1. NaHgPS<sub>4</sub> (I-4): DFT-r2SCAN hole effective mass m<sub>h</sub>* harmonically averaged over directions 1.575 m_e
2. Ca2Pd2Li (Immm): r²SCAN+D3(BJ)-ATM volume per atom 21.1 A^3/atom
3. CaMg<sub>4</sub>V<sub>3</sub>O<sub>12</sub> (Cc): r²SCAN+U stiffness matrix element C<sub>11</sub> 222 GPa, stiffness matrix element C<sub>12</sub> 81.5 GPa, stiffness matrix element C<sub>13</sub> 80.1 GPa, stiffness matrix element C<sub>22</sub> 223 GPa, stiffness matrix element C<sub>23</sub> 80.1 GPa, stiffness matrix element C<sub>33</sub> 178 GPa
4. VZrS3Se (Cm): rVV10 volume per atom 21.2 A^3/atom